DFT results

- MgIn5 (P4/mmm): r²SCAN unscreened free-carrier plasma energy ħω_p 8.46 eV, minimum unscreened plasma energy over polarizations 7.92 eV, lowest plasmon energy 11.17 eV, localized surface plasmon resonance quality factor −ε_1/ε_2 at 633 nm 2.6, solar absorptance of an opaque sample 10 %, daylight transmittance of a 10 nm film 14 %
- Sc5Mg2Pd2Au intermetallic (P4/mbm, no. 127): r²SCAN unscreened free-carrier plasma energy ħω_p 2.77 eV, minimum unscreened plasma energy over polarizations 2.37 eV, lowest plasmon energy 11.90 eV, localized surface plasmon resonance quality factor −ε_1/ε_2 at 633 nm 0.36, solar absorptance of an opaque sample 40 %, daylight transmittance of a 10 nm film 31 %
- YWGe3 (yttrium tungsten germanide) (P6_3/mmc, no. 194): r²SCAN unscreened free-carrier plasma energy ħω_p 3.17 eV, minimum unscreened plasma energy over polarizations 2.45 eV, lowest plasmon energy 17.99 eV, solar absorptance of an opaque sample 47 %, daylight transmittance of a 10 nm film 20 %, width of the photon-energy range with hyperbolic dispersion 0.00 eV
- Zr2CBi (P6_3/mmc, no. 194): r²SCAN unscreened free-carrier plasma energy ħω_p 5.45 eV, minimum unscreened plasma energy over polarizations 3.46 eV, lowest plasmon energy 16.99 eV, localized surface plasmon resonance quality factor −ε_1/ε_2 at 633 nm 0.09, solar absorptance of an opaque sample 41 %, daylight transmittance of a 10 nm film 30 %
- Ti3WC4 (titanium tungsten carbide) (I4/mmm, no. 139): r²SCAN unscreened free-carrier plasma energy ħω_p 5.27 eV, minimum unscreened plasma energy over polarizations 4.16 eV, lowest plasmon energy 23.59 eV, solar absorptance of an opaque sample 48 %, daylight transmittance of a 10 nm film 36 %, width of the photon-energy range with hyperbolic dispersion 0.00 eV
- La3Bi2S (P-3m1): r2SCAN+rVV10 unscreened free-carrier plasma energy ħω_p 2.67 eV, minimum unscreened plasma energy over polarizations 2.07 eV, lowest plasmon energy 11.16 eV, interband absorption onset energy 0.34 eV, solar absorptance of an opaque sample 64 %, daylight transmittance of a 10 nm film 41 %
- CaRh2P2 (P-3m1): r²SCAN unscreened free-carrier plasma energy ħω_p 5.30 eV, minimum unscreened plasma energy over polarizations 3.43 eV, lowest plasmon energy 18.89 eV, solar absorptance of an opaque sample 45 %, daylight transmittance of a 10 nm film 30 %, width of the photon-energy range with hyperbolic dispersion 0.00 eV
- Fe5Si (iron silicide) (P4/mmm, no. 123): r²SCAN unscreened free-carrier plasma energy ħω_p 4.63 eV, minimum unscreened plasma energy over polarizations 4.32 eV, lowest plasmon energy 18.28 eV, localized surface plasmon resonance quality factor −ε_1/ε_2 at 633 nm 0.21, solar absorptance of an opaque sample 39 %, daylight transmittance of a 10 nm film 24 %
- TiTaFe4 intermetallic (F-43m, no. 216): r²SCAN unscreened free-carrier plasma energy ħω_p 3.61 eV, lowest plasmon energy 9.60 eV, localized surface plasmon resonance quality factor −ε_1/ε_2 at 633 nm 0.02, solar absorptance of an opaque sample 40 %, daylight transmittance of a 10 nm film 15 %, mean interband ε″ (800–2500 nm) 38
- Ag3Zn5 (Cmmm): r²SCAN unscreened free-carrier plasma energy ħω_p 9.07 eV, minimum unscreened plasma energy over polarizations 8.71 eV, lowest plasmon energy 10.36 eV, localized surface plasmon resonance quality factor −ε_1/ε_2 at 633 nm 1.2, solar absorptance of an opaque sample 18 %, daylight transmittance of a 10 nm film 22 %
- Mg4TaPd15 intermetallic (P4/mmm, no. 123): r²SCAN unscreened free-carrier plasma energy ħω_p 3.79 eV, minimum unscreened plasma energy over polarizations 3.08 eV, localized surface plasmon resonance quality factor −ε_1/ε_2 at 633 nm 0.10, solar absorptance of an opaque sample 37 %, daylight transmittance of a 10 nm film 19 %, width of the photon-energy range with hyperbolic dispersion 0.00 eV
- ScNbCr4 intermetallic (F-43m, no. 216): r²SCAN unscreened free-carrier plasma energy ħω_p 1.96 eV, lowest plasmon energy 9.59 eV, solar absorptance of an opaque sample 38 %, daylight transmittance of a 10 nm film 14 %, mean interband ε″ (800–2500 nm) 50
- ScHf2Zr7 intermetallic (Immm, no. 71): r²SCAN unscreened free-carrier plasma energy ħω_p 3.06 eV, minimum unscreened plasma energy over polarizations 2.60 eV, lowest plasmon energy 8.38 eV, localized surface plasmon resonance quality factor −ε_1/ε_2 at 633 nm 0.04, solar absorptance of an opaque sample 40 %, daylight transmittance of a 10 nm film 21 %
- TaRhGe (tantalum rhodium germanide) (Pnma, no. 62): r²SCAN unscreened free-carrier plasma energy ħω_p 1.56 eV, minimum unscreened plasma energy over polarizations 1.39 eV, lowest plasmon energy 22.20 eV, solar absorptance of an opaque sample 44 %, daylight transmittance of a 10 nm film 18 %, width of the photon-energy range with hyperbolic dispersion 0.00 eV
- AgTe2 (silver telluride) (P6_3/mmc, no. 194): r2SCAN+rVV10 unscreened free-carrier plasma energy ħω_p 3.98 eV, minimum unscreened plasma energy over polarizations 3.76 eV, lowest plasmon energy 13.51 eV, localized surface plasmon resonance quality factor −ε_1/ε_2 at 633 nm 0.26, solar absorptance of an opaque sample 50 %
- Ca2Ni3Si2 (calcium nickel silicide) (Pmma, no. 51): r²SCAN unscreened free-carrier plasma energy ħω_p 3.04 eV, minimum unscreened plasma energy over polarizations 1.36 eV, lowest plasmon energy 14.26 eV, localized surface plasmon resonance quality factor −ε_1/ε_2 at 633 nm 0.32, solar absorptance of an opaque sample 42 %, daylight transmittance of a 10 nm film 35 %
- ThFe2Si2 (I4/mmm): r²SCAN unscreened free-carrier plasma energy ħω_p 2.57 eV, lowest plasmon energy 16.47 eV, solar absorptance of an opaque sample 47 %, daylight transmittance of a 10 nm film 28 %, mean interband ε″ (800–2500 nm) 33
- Y2Pt3CuSi4 (yttrium platinum copper silicide) (P-4m2, no. 115): r²SCAN unscreened free-carrier plasma energy ħω_p 5.23 eV, minimum unscreened plasma energy over polarizations 4.21 eV, lowest plasmon energy 17.97 eV, localized surface plasmon resonance quality factor −ε_1/ε_2 at 633 nm 0.42, solar absorptance of an opaque sample 42 %, daylight transmittance of a 10 nm film 43 %
- La5Pb3I (lanthanum lead iodide) (P6_3/mcm, no. 193): r²SCAN unscreened free-carrier plasma energy ħω_p 1.46 eV, minimum unscreened plasma energy over polarizations 1.19 eV, lowest plasmon energy 8.08 eV, solar absorptance of an opaque sample 53 %, daylight transmittance of a 10 nm film 27 %, width of the photon-energy range with hyperbolic dispersion 0.00 eV
- ZnGa8Al2 intermetallic (C2/m, no. 12): r²SCAN unscreened free-carrier plasma energy ħω_p 8.06 eV, minimum unscreened plasma energy over polarizations 7.27 eV, lowest plasmon energy 13.91 eV, localized surface plasmon resonance quality factor −ε_1/ε_2 at 633 nm 1.8, solar absorptance of an opaque sample 12 %, daylight transmittance of a 10 nm film 9 %
- Ca2AuGa5 intermetallic (Cmcm, no. 63): r²SCAN unscreened free-carrier plasma energy ħω_p 3.85 eV, minimum unscreened plasma energy over polarizations 2.90 eV, lowest plasmon energy 12.72 eV, localized surface plasmon resonance quality factor −ε_1/ε_2 at 633 nm 0.24, solar absorptance of an opaque sample 37 %, daylight transmittance of a 10 nm film 18 %
- BaZn4Sn3 intermetallic (P4/mmm, no. 123): r²SCAN unscreened free-carrier plasma energy ħω_p 4.07 eV, minimum unscreened plasma energy over polarizations 3.25 eV, lowest plasmon energy 11.76 eV, localized surface plasmon resonance quality factor −ε_1/ε_2 at 633 nm 0.01, solar absorptance of an opaque sample 39 %, daylight transmittance of a 10 nm film 22 %
- CaLaRh2In4 intermetallic (Amm2, no. 38): r²SCAN unscreened free-carrier plasma energy ħω_p 3.81 eV, minimum unscreened plasma energy over polarizations 3.43 eV, lowest plasmon energy 12.15 eV, solar absorptance of an opaque sample 44 %, daylight transmittance of a 10 nm film 29 %, width of the photon-energy range with hyperbolic dispersion 0.00 eV
- Ac4RhPtBr2 (P2/m): r2SCAN+rVV10 unscreened free-carrier plasma energy ħω_p 2.71 eV, minimum unscreened plasma energy over polarizations 0.96 eV, lowest plasmon energy 11.72 eV, solar absorptance of an opaque sample 56 %, daylight transmittance of a 10 nm film 52 %, width of the photon-energy range with hyperbolic dispersion 0.00 eV
- LaZnAl intermetallic (Pnma, no. 62): r²SCAN unscreened free-carrier plasma energy ħω_p 2.21 eV, minimum unscreened plasma energy over polarizations 2.12 eV, lowest plasmon energy 12.57 eV, solar absorptance of an opaque sample 41 %, daylight transmittance of a 10 nm film 18 %, width of the photon-energy range with hyperbolic dispersion 0.00 eV
- Na3Ba7Pd2 intermetallic (Cmmm, no. 65): r²SCAN unscreened free-carrier plasma energy ħω_p 2.17 eV, minimum unscreened plasma energy over polarizations 1.87 eV, lowest plasmon energy 6.28 eV, localized surface plasmon resonance quality factor −ε_1/ε_2 at 633 nm 1.1, solar absorptance of an opaque sample 43 %, daylight transmittance of a 10 nm film 64 %
- ScCuAl intermetallic (P-62m, no. 189): r²SCAN unscreened free-carrier plasma energy ħω_p 3.88 eV, minimum unscreened plasma energy over polarizations 2.45 eV, lowest plasmon energy 14.61 eV, localized surface plasmon resonance quality factor −ε_1/ε_2 at 633 nm 0.10, solar absorptance of an opaque sample 40 %, daylight transmittance of a 10 nm film 23 %
- HfMnRh2 intermetallic (P4/mmm, no. 123): r²SCAN unscreened free-carrier plasma energy ħω_p 3.93 eV, minimum unscreened plasma energy over polarizations 3.35 eV, lowest plasmon energy 13.48 eV, solar absorptance of an opaque sample 47 %, daylight transmittance of a 10 nm film 18 %, width of the photon-energy range with hyperbolic dispersion 0.00 eV
- Mg4Ag3Au intermetallic (R-3m, no. 166): r²SCAN unscreened free-carrier plasma energy ħω_p 8.03 eV, minimum unscreened plasma energy over polarizations 7.81 eV, lowest plasmon energy 7.95 eV, localized surface plasmon resonance quality factor −ε_1/ε_2 at 633 nm 0.74, solar absorptance of an opaque sample 17 %, daylight transmittance of a 10 nm film 20 %
- FeCo7 intermetallic (Cmmm, no. 65): r²SCAN unscreened free-carrier plasma energy ħω_p 7.09 eV, minimum unscreened plasma energy over polarizations 6.89 eV, lowest plasmon energy 12.07 eV, localized surface plasmon resonance quality factor −ε_1/ε_2 at 633 nm 0.36, solar absorptance of an opaque sample 31 %, daylight transmittance of a 10 nm film 21 %
- Sc3IrGa2AlGe2 (Amm2): r²SCAN unscreened free-carrier plasma energy ħω_p 2.83 eV, minimum unscreened plasma energy over polarizations 2.69 eV, lowest plasmon energy 16.32 eV, solar absorptance of an opaque sample 52 %, daylight transmittance of a 10 nm film 21 %, width of the photon-energy range with hyperbolic dispersion 0.00 eV
- NbTaCTe2 (P3m1, no. 156): r2SCAN+rVV10 unscreened free-carrier plasma energy ħω_p 2.39 eV, minimum unscreened plasma energy over polarizations 0.98 eV, lowest plasmon energy 19.99 eV, solar absorptance of an opaque sample 51 %, daylight transmittance of a 10 nm film 32 %, width of the photon-energy range with hyperbolic dispersion 0.00 eV